Calculated properties

YAl2Ge2 in P-3m1 was studied in DFT-r2SCAN, where its ρ equals 4.63 g/cm3, its cohesive energy (E_coh) equals 4.30 eV/atom and its total density of states (TDOS) at E_F equals 0.29 per eV per atom.
Within DFT-PBE, ordered Mg0.5Zn0.5S in P4_12_12 is found to have a ρ of 2.82 g/cm3, an energy above the lowest-energy combination of other phases of 41 meV atom⁻¹ and a cohesive energy (E_coh) of 3.27 eV/atom.
Ta3C2 in P6_3/mmc was studied in DFT-r2SCAN, where its ρ equals 14.78 g/cm3, its energy above the lowest-energy combination of other phases equals 58 meV atom⁻¹, its cohesive energy (E_coh) equals 8.47 eV/atom and its total density of states (TDOS) at E_F equals 0.48 per eV per atom.
skutterudite LaRu4Sb12 was studied in DFT-r2SCAN, where its ρ equals 8.18 g/cm3, its energy above the lowest-energy combination of other phases equals -28 meV atom⁻¹, its cohesive energy (E_coh) equals 3.92 eV/atom and its total density of states (TDOS) at E_F equals 0.49 per eV per atom.
Within r²SCAN+rVV10, Sr3NbAs3O in Pnma is found to have a ρ of 4.48 g/cm3, an energy above the lowest-energy combination of other phases of -47 meV atom⁻¹ and a cohesive energy (E_coh) of 4.76 eV/atom.
Within DFT-r2SCAN, Sr2Ir3Ga in R-3m is found to have a ρ of 11.89 g/cm3, a cohesive energy (E_coh) of 5.04 eV/atom and a total density of states (TDOS) at E_F of 0.59 per eV per atom.
Within DFT-r2SCAN, Ti3Pt5 in Ibam is found to have a ρ of 15.10 g/cm3, an energy above the lowest-energy combination of other phases of -32 meV atom⁻¹, a cohesive energy (E_coh) of 6.33 eV/atom and a total density of states (TDOS) at E_F of 0.57 per eV per atom.
Within DFT-r2SCAN, Lu5YNiCu3 in Cm is found to have a ρ of 9.25 g/cm3, an energy above the lowest-energy combination of other phases of 20 meV atom⁻¹, a cohesive energy (E_coh) of 4.45 eV/atom and a total density of states (TDOS) at E_F of 0.75 per eV per atom.
LiPd2GaO6 in C2 was studied in DFT-r2SCAN, where its ρ equals 5.59 g/cm3 and its cohesive energy (E_coh) equals 4.11 eV/atom.
Within DFT-r2SCAN, CaNiN in P4_2/mmc is found to have a ρ of 4.28 g/cm3 and a cohesive energy (E_coh) of 4.60 eV/atom.
Within r²SCAN+rVV10, ordered PbTe0.8Se0.2 in R-3m is found to have a ρ of 8.16 g/cm3, an energy above the lowest-energy combination of other phases of 5 meV atom⁻¹ and a cohesive energy (E_coh) of 3.34 eV/atom.
Within r²SCAN+rVV10, NaInSe2 in Fdd2 is found to have a ρ of 4.63 g/cm3 and a cohesive energy (E_coh) of 3.27 eV/atom.